[DFT (r2SCAN)] Sr3Ir4Ga4 (space group I-43m): crystallographic density Dx = 9.35 g/cc, crystal binding energy relative to isolated atoms = 4.74 eV per atom, total DOS at the Fermi energy = 0.50 per eV per atom
[DFT (r2SCAN)] Be2AlF7 (space group R-3m): crystallographic density Dx = 2.15 g/cc, crystal binding energy relative to isolated atoms = 5.37 eV per atom
[r²SCAN+U] ZnMnFe4O8 (space group Cm): crystallographic density Dx = 5.15 g/cc, energy relative to competing phases = 40 meV atom⁻¹ [measured: Mn0.5Zn0.5Fe2O4 (alloy, spinel, Fd-3m): density 5240.5 kg/m³, or 5.2405 g/cm³ (powder, nanostructure, X-ray density, nanocrystalline, nominal composition, secondary Fe2O3 phase present, X-ray diffraction)]
[r²SCAN+rVV10] aluminum oxide chloride (space group Pca2_1): crystallographic density Dx = 2.37 g/cc, energy relative to competing phases = 39 meV atom⁻¹, crystal binding energy relative to isolated atoms = 5.29 eV per atom [measured: AlOCl (Pmmn): density 2.6 g/cm³ (powder, X-ray density, X-ray diffraction)]
[r²SCAN+rVV10] KNaAl2S4 (space group P21): crystallographic density Dx = 2.21 g/cc, crystal binding energy relative to isolated atoms = 4.17 eV per atom
[DFT (r2SCAN)] CaO (space group P42/mnm): crystallographic density Dx = 2.54 g/cc, energy relative to competing phases = 223 meV atom⁻¹ [measured: CaO (Fm-3m): density 3.35 g/cm³ (theoretical density)]
[DFT (r2SCAN)] EuAsO2I (space group Cmcm): crystallographic density Dx = 6.23 g/cc, energy relative to competing phases = 99 meV atom⁻¹, crystal binding energy relative to isolated atoms = 4.26 eV per atom
[DFT (r2SCAN)] Li2GeI4 (space group Cmcm), ISPIN = 1: crystallographic density Dx = 4.36 g/cc, crystal binding energy relative to isolated atoms = 2.61 eV per atom
[DFT-PBEsol] bct indium metal, under 1 GPa pressure: crystallographic density Dx = 7.607 g/cc, volume change = -1.969 % [measured: In (distorted ccp, I4/mmm) at ambient pressure: density 7.31 g/cm³]
[DFT (r2SCAN)] BiPaO4 (space group P4/mmm): crystallographic density Dx = 10.21 g/cc, energy relative to competing phases = -36 meV atom⁻¹, crystal binding energy relative to isolated atoms = 6.16 eV per atom
[r²SCAN+rVV10] RbMgAlF6 (space group Imma): crystallographic density Dx = 3.42 g/cc, energy relative to competing phases = -13 meV atom⁻¹, crystal binding energy relative to isolated atoms = 5.07 eV per atom
[DFT (r2SCAN)] Rh2IrZnAl2 (space group P4/mmm): crystallographic density Dx = 10.80 g/cc, energy relative to competing phases = -13 meV atom⁻¹, crystal binding energy relative to isolated atoms = 5.39 eV per atom, total DOS at the Fermi energy = 0.20 per eV per atom
[DFT-PBE] SmSI (space group R-3m): crystallographic density Dx = 4.72 g/cc, energy relative to competing phases = -25 meV atom⁻¹ [measured: density 5.25 g/cm³ (rhombohedral, direct density measurement)]
[DFT (r2SCAN)] K2Ca2CuO2(CO3)2 (space group Cmce): crystallographic density Dx = 3.34 g/cc, energy relative to competing phases = 15 meV atom⁻¹, crystal binding energy relative to isolated atoms = 5.30 eV per atom
[DFT-PBE] NaB2F7 (space group Cc): crystallographic density Dx = 1.94 g/cc, energy relative to competing phases = 10 meV atom⁻¹, crystal binding energy relative to isolated atoms = 5.06 eV per atom
[r²SCAN+U] MnSiF6 (space group P21/c): crystallographic density Dx = 3.34 g/cc, energy relative to competing phases = -52 meV atom⁻¹
[DFT (r2SCAN)] orthorhombic OsB2 (space group Pmmn): crystallographic density Dx = 12.82 g/cc, energy relative to competing phases = -4 meV atom⁻¹, crystal binding energy relative to isolated atoms = 7.07 eV per atom, total DOS at the Fermi energy = 0.18 per eV per atom [measured: density 12.828 g/cm³ (X-ray)]
[r²SCAN+U] MnFe2Sb2O10 (space group C2): crystallographic density Dx = 5.91 g/cc
[r²SCAN+U] CoFe2CrO6 (space group R3): crystallographic density Dx = 5.46 g/cc
[DFT (r2SCAN)] YV2Al4 (space group I4/mmm): crystallographic density Dx = 4.24 g/cc, crystal binding energy relative to isolated atoms = 4.37 eV per atom, total DOS at the Fermi energy = 0.50 per eV per atom
[DFT (r2SCAN)] Tl2AgFeF6 (space group Fm-3m): crystallographic density Dx = 7.05 g/cc, energy relative to competing phases = -34 meV atom⁻¹, crystal binding energy relative to isolated atoms = 3.80 eV per atom
[DFT (r2SCAN)] U3P3S (space group P2_1/m): crystallographic density Dx = 9.09 g/cc, energy relative to competing phases = 61 meV atom⁻¹, crystal binding energy relative to isolated atoms = 5.56 eV per atom, total DOS at the Fermi energy = 0.63 per eV per atom
[r²SCAN+rVV10] Cu2MgS2 (space group P-3m1): crystallographic density Dx = 4.68 g/cc, energy relative to competing phases = 61 meV atom⁻¹, crystal binding energy relative to isolated atoms = 4.00 eV per atom
[DFT (r2SCAN)] Ba2Rh2Ir2B (space group Imm2): crystallographic density Dx = 10.30 g/cc, crystal binding energy relative to isolated atoms = 5.38 eV per atom, total DOS at the Fermi energy = 0.43 per eV per atom
[DFT-PBEsol] diamond (carbon), (001) plane strained biaxially by -1%: crystallographic density Dx = 3.608 g/cc, mean nearest-neighbour distance = 1.531 Å, shortest C nearest-neighbour distance = 1.531 Å, distance from C to its farthest first-shell neighbor = 1.531 Å, perpendicular strain ε⊥ along the (001) normal = 0.267 % [measured: unstrained C (diamond, Fd-3m): density 3.52 g/cm³ (300 K)]
[r²SCAN+rVV10] Cs2PtCl3F3 (space group R3m): crystallographic density Dx = 4.47 g/cc, energy relative to competing phases = 49 meV atom⁻¹, crystal binding energy relative to isolated atoms = 3.55 eV per atom
[DFT (r2SCAN)] gallium sesquitelluride (space group Cc): crystallographic density Dx = 5.41 g/cc, energy relative to competing phases = -3 meV atom⁻¹, crystal binding energy relative to isolated atoms = 2.90 eV per atom [measured: Ga2Te3 (F-43m): cohesive energy 3.04 eV per atom (heats of formation); Ga2Te3 (sphalerite, F-43m): density 5.75 g/cm³]
[DFT (r2SCAN)] BaCrO2 (space group P4/mmm): crystallographic density Dx = 5.94 g/cc, energy relative to competing phases = 67 meV atom⁻¹, crystal binding energy relative to isolated atoms = 5.20 eV per atom
[DFT-PBEsol] ZnO (space group F-43m), -2% biaxial strain in the (001) plane: crystallographic density Dx = 5.796 g/cc, mean nearest-neighbour distance = 1.965 Å, shortest O nearest-neighbour distance = 1.965 Å, distance from O to its farthest first-shell neighbor = 1.965 Å, perpendicular strain ε⊥ along the (001) normal = 3.037 % [measured: unstrained ZnO (zincite, P63mc): density 5.6 g/cm³]
[DFT-PBE] AcTc2Si2 (space group I4/mmm): crystallographic density Dx = 8.15 g/cc, energy relative to competing phases = -73 meV atom⁻¹, crystal binding energy relative to isolated atoms = 5.84 eV per atom, total DOS at the Fermi energy = 1.14 per eV per atom
[DFT (r2SCAN)] MnSc2CrO7 (space group C2/m): crystallographic density Dx = 4.63 g/cc, energy relative to competing phases = 41 meV atom⁻¹, crystal binding energy relative to isolated atoms = 6.02 eV per atom
[DFT (r2SCAN)] LiWN2 (space group P6_3/mmc): crystallographic density Dx = 9.46 g/cc, crystal binding energy relative to isolated atoms = 5.47 eV per atom, total DOS at the Fermi energy = 0.44 per eV per atom